Simulation summary

PtRhHfSc (space group F4̄3m) by PBEsol -> magnetization M 0.00 μB/atom
Co₂BeS₄ (space group Fd3̄m) by PBE -> magnetization M 0.00 μB/atom
BiHfCa (space group P4/nmm) by r2SCAN -> magnetization M 0.00 μB/atom
In₂CuCa (space group I4/mcm) by r2SCAN+rVV10 -> magnetization M 0.00 μB/atom
IrLi (space group Pm3̄m) by PBE -> magnetization M 0.00 μB/atom
GaCsGeO₄ (space group P6₃) by r2SCAN+rVV10 -> magnetization M 0.00 μB/atom
InLiGeS₄ (space group Imma) by r2SCAN+rVV10 -> magnetization M 0.00 μB/atom
Be₆Ni₂₀Nb₃ (space group Fm3̄m) by r2SCAN -> magnetization M 0.00 μB/atom
covellite CuS by PBEsol -> magnetization M 0.00 μB/atom
Fe2P-type Pt₂Ge by r2SCAN -> magnetization M 0.00 μB/atom
UY₂N₃ (space group Immm) by r2SCAN -> magnetization M 0.00 μB/atom
TaPd6In (space group P4/mmm) by r2SCAN -> magnetization M 0.00 μB/atom
RhTaGe (space group Pnma) by PBE -> magnetization M 0.00 μB/atom
CsWO₆As (space group Fddd) by r2SCAN -> magnetization M 0.00 μB/atom
Sn₅Sc (space group Cmcm) by PBEsol -> magnetization M 0.00 μB/atom
Ho2TiO5 (space group Pnma) by r2SCAN (remark: 4f moments left out) -> magnetization M 0.00 μB/atom
BeCaS₂ (space group I4̄2d) by r2SCANh -> magnetization M 0.00 μB/atom
Ga₃Li₂SbO₈ (space group R3̄m) by r2SCAN -> magnetization M 0.00 μB/atom
Cr₂Li₇O₆F₃ (space group P1̄) by r2SCAN+U -> magnetization M 0.00 μB/atom
RbCsB₁₁C (space group P4mm) by r2SCAN -> magnetization M 0.00 μB/atom
TlLuTe2 (space group R-3m) by r2SCAN+rVV10 -> magnetization M 0.00 μB/atom
CdKSb (space group P6₃/mmc) by r2SCAN -> magnetization M 0.00 μB/atom
Hg2(CN2)Cl2 (space group P21/c) by r2SCAN -> magnetization M 0.00 μB/atom
CdCaB₂O₅ (space group Pc) by r2SCAN -> magnetization M 0.00 μB/atom
Al₄Ti₃Zr₉ (space group P6̄m2) by r2SCAN -> magnetization M 0.00 μB/atom
Rb2OsO4 (space group C2/m) by PBE -> magnetization M 0.00 μB/atom
GaHF₂ (space group P4/nmm) by HSE06+D3 -> magnetization M 0.00 μB/atom
Sn₂Y₂Li (space group P4/mbm) by PBE -> magnetization M 0.00 μB/atom
AcRu2In2B (space group P3) by r2SCAN -> magnetization M 0.00 μB/atom
Al₂O₂BrCl (space group Amm2) by r2SCAN+rVV10 -> magnetization M 0.00 μB/atom
AgTlTe (space group P2₁/m) by r2SCAN+rVV10 -> magnetization M 0.00 μB/atom
Co₂Fe₂KAs₄ (space group P2/m) by r2SCAN (remark: the magnetic order is undecided) -> magnetization M 0.00 μB/atom